RbK₄AgAs₂ [R3̄m, No. 166]
functional: hybrid DFT (HSE06)
calculated smallest valence-to-conduction band gap at the same k-point: 1.478 eV

W₂VS₅Te [P3m1, No. 156]
functional: rVV10
K_0: 55 GPa